Simulation summary

Formula  Symmetry  Functional  Result
RhTe  R-3m  r²SCAN+rVV10  density 8.78 g/cm^3; cohesive energy per atom 4.33 eV atom⁻¹; Fermi-level density of states 0.62 per eV per atom
CmBO3  Cmc21  DFT-r2SCAN  largest local moment 6.42 Bohr magnetons; saturation magnetisation μ_0M_s 0.00 T; energy of the lowest non-ferromagnetic order relative to the ferromagnetic state -10 meV per magnetic atom